{"formula": "SiO₂/Si(111) heterojunction, graded model", "xc": "r²SCAN with dielectric-dependent hybrid r²SCAN band edges", "remark": "the glass was annealed by switching bonds; doubtful; this method missed its lab check", "photoemission threshold [eV]": 4.30}